Simulation summary

r2SCAN meta-GGA predicts that PbGeF6 (space group R-3, No. 148) has an energy separation between the two highest valence bands of 0.94 eV.
r²SCAN+rVV10 gives K2CaThSe4 (space group P2/m) an energy separation between the two highest valence bands of 0.01 eV.
r²SCAN+rVV10 gives MgTlSbS3 (space group P2_1/m, No. 11) an energy separation between the two highest valence bands of 0.27 eV.
r²SCAN+rVV10 gives C13H13NO2 (space group P2_1, No. 4) an energy separation between the two highest valence bands of 0.18 eV.
r²SCAN+rVV10 predicts that Mg2K2RbCl7 (space group I4/mmm, No. 139) has an energy separation between the two highest valence bands of 0.00 eV.
r2SCAN meta-GGA predicts that Mg3B7O13F boracite has an energy separation between the two highest valence bands of 0.00 eV.
r²SCAN+rVV10 predicts that C19H14FN3O3 (space group P-1, No. 2) has an energy separation between the two highest valence bands of 0.01 eV.
r2SCAN meta-GGA predicts that InZn2AgS4 (space group I-42m, No. 121) has an energy separation between the two highest valence bands of 0.00 eV.
r²SCAN+rVV10 predicts that Ce3Tl4S8 (space group R-3m, No. 166) has an energy separation between the two highest valence bands of 0.64 eV.
r2SCAN meta-GGA predicts that ordered ZnTe0.2Se0.8 (space group R3m, No. 160) has an energy separation between the two highest valence bands of 0.00 eV.
r2SCAN meta-GGA gives V2Mg2O7 (space group P-1, No. 2) an energy separation between the two highest valence bands of 0.01 eV.
r2SCAN meta-GGA predicts that LiNaKPS4 (space group I-4, No. 82) has an energy separation between the two highest valence bands of 0.00 eV.
r²SCAN+rVV10 gives In2SiS3 (space group P-1, No. 2) an energy separation between the two highest valence bands of 0.55 eV.
r²SCAN+rVV10 gives C14H15BrO (space group P2_1, No. 4) an energy separation between the two highest valence bands of 0.08 eV.
r²SCAN+rVV10 gives Pb3GeSe4 (space group R3m) an energy separation between the two highest valence bands of 0.22 eV.
r²SCAN+rVV10 predicts that ScCuCaTe3 (space group Cmcm, No. 63) has an energy separation between the two highest valence bands of 0.00 eV.